DFT results

Crystal, Space group, Method, Separation of the two highest valence bands in the VBM spin channel [eV]
Ba₃FeN₃, "P6₃/m, no. 176", r²SCAN, 1.25
Fe2O(PO4), C2/c, r²SCAN+U, 1.26
HgMnS₂, "R-3m, no. 166", r²SCAN, 0.00
Li3NpSe4, P2/c, r²SCAN, 0.03
RaW(PO₄)₂, "C2/m, no. 12", r²SCAN+U, 0.39
Ag(HF₂)₂, "Fddd, no. 70", r²SCAN+rVV10, 0.01
AgNiO(AsO₄), "P-1, no. 2", r²SCAN+U, 0.12
MgMnF₄, "Cm, no. 8", r²SCAN+U, 0.06